First-principles data

formula, symmetry, method, remark, total magnetic moment per atom [μB/atom]
Sr2FeAuO6, #148, AM05, not the ground state, 0.36
YZrMn4Ge4, P4/mmm, DFT (r2SCAN), -, 0.00
Sr4ScO5, #164, DFT (r2SCAN), -, 0.00
Ni5Pt3, #10, DFT (r2SCAN), -, 0.66
Ba2MnAs2, #72, r2SCAN+rVV10, -, 0.00
Cu8In6RhSnO16, #2, DFT (r2SCAN), the magnetic order is undecided, 0.00
KSrVCl6, #163, r2SCAN+U+rVV10, -, 0.22
CuSnOS, #129, r2SCAN+rVV10, -, 0.00